Calculations on orthorhombic Sc2Pt2Ga (Immm) with r2SCAN meta-GGA yield a 450 nm reflectance of 39 %, a 550 nm reflectance of 40 %, a 633 nm reflectance of 49 % and a 650 nm reflectance of 50 %.

Calculations on monoclinic Pd5P (C2/m) with r2SCAN meta-GGA yield a 450 nm reflectance of 50 %, a 550 nm reflectance of 55 %, a 633 nm reflectance of 60 % and a 650 nm reflectance of 61 %.

Calculations on tetragonal Be4B (P4/nmm) with r2SCAN meta-GGA yield a 450 nm reflectance of 36 %, a 550 nm reflectance of 37 %, a 633 nm reflectance of 53 % and a 650 nm reflectance of 55 %.

With r2SCAN meta-GGA, we obtain for Ag2InGa2 (C2/m) a 450 nm reflectance of 78 %, a 550 nm reflectance of 74 %, a 633 nm reflectance of 73 % and a 650 nm reflectance of 72 %.

Calculations on tetragonal YIr2Al2 (P4/nmm) with r2SCAN meta-GGA yield a 450 nm reflectance of 58 %, a 550 nm reflectance of 51 %, a 633 nm reflectance of 55 % and a 650 nm reflectance of 55 %.

With r2SCAN meta-GGA, we obtain for monoclinic La3Ir2Zn4 (C2/m) a 450 nm reflectance of 51 %, a 550 nm reflectance of 48 %, a 633 nm reflectance of 53 % and a 650 nm reflectance of 55 %.

Calculations on orthorhombic YPd2Zn10 (Fmmm) with r2SCAN meta-GGA yield a 450 nm reflectance of 55 %, a 550 nm reflectance of 61 %, a 633 nm reflectance of 70 % and a 650 nm reflectance of 71 %.

Calculations on orthorhombic ZrRuAl (Pnma) with r2SCAN meta-GGA yield a 450 nm reflectance of 60 %, a 550 nm reflectance of 56 %, a 633 nm reflectance of 56 % and a 650 nm reflectance of 56 %.

With r2SCAN meta-GGA, we obtain for cubic MgMnNi4 (F-43m) a 450 nm reflectance of 55 %, a 550 nm reflectance of 59 %, a 633 nm reflectance of 64 % and a 650 nm reflectance of 65 %.

Calculations on orthorhombic LaIr2Si4 (Pnma) with r2SCAN meta-GGA yield a 450 nm reflectance of 48 %, a 550 nm reflectance of 45 %, a 633 nm reflectance of 44 % and a 650 nm reflectance of 44 %.

Calculations on Co3Ge7 (Im-3m) with r2SCAN meta-GGA yield a 450 nm reflectance of 55 %, a 550 nm reflectance of 60 %, a 633 nm reflectance of 57 % and a 650 nm reflectance of 56 %.

With r2SCAN meta-GGA, we obtain for Pt5CuZn6 (Cmmm) a 450 nm reflectance of 50 %, a 550 nm reflectance of 57 %, a 633 nm reflectance of 62 % and a 650 nm reflectance of 64 %.

Calculations on Ta2CuSi (Amm2) with r2SCAN meta-GGA yield a 450 nm reflectance of 45 %, a 550 nm reflectance of 50 %, a 633 nm reflectance of 54 % and a 650 nm reflectance of 54 %.

Calculations on CoNi2Pd (R3m) with r2SCAN meta-GGA yield a 450 nm reflectance of 69 %, a 550 nm reflectance of 71 %, a 633 nm reflectance of 72 % and a 650 nm reflectance of 72 %.

With r2SCAN meta-GGA, we obtain for monoclinic ordered Ba0.5Sr2.5Au2 (C2/m) a 450 nm reflectance of 36 %, a 550 nm reflectance of 65 %, a 633 nm reflectance of 67 % and a 650 nm reflectance of 67 %.

Calculations on orthorhombic Mg6AlBi (Amm2) with r2SCAN meta-GGA yield a 450 nm reflectance of 83 %, a 550 nm reflectance of 82 %, a 633 nm reflectance of 80 % and a 650 nm reflectance of 79 %.

Calculations on Pd4Cu3Si (I4/mmm) with r2SCAN meta-GGA yield a 450 nm reflectance of 51 %, a 550 nm reflectance of 59 %, a 633 nm reflectance of 63 % and a 650 nm reflectance of 64 %.

With r2SCAN meta-GGA, we obtain for rhombohedral La3Ni7Cu2 (R-3m) a 450 nm reflectance of 54 %, a 550 nm reflectance of 55 %, a 633 nm reflectance of 59 % and a 650 nm reflectance of 59 %.

Calculations on hexagonal RhB (P6_3/mmc) with r2SCAN meta-GGA yield a 450 nm reflectance of 44 %, a 550 nm reflectance of 42 %, a 633 nm reflectance of 42 % and a 650 nm reflectance of 43 %.

With r2SCAN meta-GGA, we obtain for tetragonal RhZn2Al (I4/mmm) a 450 nm reflectance of 44 %, a 550 nm reflectance of 43 %, a 633 nm reflectance of 45 % and a 650 nm reflectance of 46 %.

With r2SCAN meta-GGA, we obtain for tetragonal Ca2Pt4AgSi3 (P-4m2) a 450 nm reflectance of 43 %, a 550 nm reflectance of 60 %, a 633 nm reflectance of 60 % and a 650 nm reflectance of 61 %.

With r2SCAN meta-GGA, we obtain for Rh4Si3As (Pm) a 450 nm reflectance of 48 %, a 550 nm reflectance of 48 %, a 633 nm reflectance of 46 % and a 650 nm reflectance of 45 %.

With r2SCAN meta-GGA, we obtain for MgTiPtZn (F-43m) a 450 nm reflectance of 53 %, a 550 nm reflectance of 48 %, a 633 nm reflectance of 56 % and a 650 nm reflectance of 58 %.

Calculations on hexagonal LaMg4Zn (P-62m) with r2SCAN meta-GGA yield a 450 nm reflectance of 63 %, a 550 nm reflectance of 68 %, a 633 nm reflectance of 68 % and a 650 nm reflectance of 69 %.